DFT results

- rhombohedral Sc8Ge3SbTe4 (space group R-3m): r²SCAN unit cell volume (hexagonal axes, Z = 3) 1149 Å³
- rhombohedral Li2ZrMoO6 (space group R3): PET-OMAD-S (machine-learned potential) conventional cell volume (hexagonal axes, Z = 3) 319.0 Å³, volume per atom 10.63 Å³
- monoclinic Zr3ZnGa3 (space group C2/m): r²SCAN unit cell volume (28 atoms) 513.2 Å³
- monoclinic Ta2W3NbC6 (space group Cm): PET-OMat-S (machine-learned potential) volume of the conventional unit cell (24 atoms) 265.6 Å³
- monoclinic Mn3CoAsP3 (space group Pm): r²SCAN unit cell volume (8 atoms) 102.3 Å³
- orthorhombic Ti4MnAl8 (space group Cmmm): r²SCAN unit cell volume 414.7 Å³, number of atoms in the cell 26
- La6SnO12 (space group P-1): r²SCAN unit-cell volume (Z = 1) 309.9 Å³
- BaMg2Pd2Ga2 (space group R-3m): r²SCAN unit-cell volume (hexagonal axes, Z = 3) 454.6 Å³